Computed values

Ni<sub>3</sub>PdZn<sub>4</sub> [R-3m] was studied in r2SCAN meta-GGA, where its P(E<sub>F</sub>) equals -12 %.

Within DFT (PBEsol), Hg₄SSeTe₂ [P3m1, no. 156] is found to have a lowest q = 0 optical phonon frequency ν<sub>opt</sub> (minus sign if imaginary) of 16.42 cm-1.